Computed values

NaAlSn5 (P1) by DFT-PBE => heat of formation -0.05 eV/atom
CdMg2 (I4/mmm) by DFT-PBEsol => heat of formation -0.07 eV/atom